1. KAlH4P4O14 (space group P-1), for T = 300 K: r²SCAN+rVV10 median speed (heat carriers) 3.0 km/s
2. SrCo4O8 (space group C2/m), for T = 600 K: r²SCAN+U median speed (heat carriers along the worst direction) 3.2 km/s, median lifetime (heat carriers along the worst direction) 12 ps
3. FeVSe2 (space group P-4m2), for T = 600 K: r²SCAN+rVV10 median speed (heat carriers along the best direction) 1.9 km/s, median lifetime (heat carriers along the best direction) 8.0 ps
4. KTbGeS4 (space group P21), for T = 600 K: r²SCAN+rVV10 median speed (heat carriers along the worst direction) 1.2 km/s, median lifetime (heat carriers along the worst direction) 5.4 ps